Task: estimate the DFT (r2SCAN) result for orthorhombic Mg2HgZnTe4 (Pmm2) (+1.6% equibiaxial strain in (100)).
Answer: maximum distance from Mg to its first-shell neighbors 2.824 angstrom and strain perpendicular to the (100) plane -1.271 %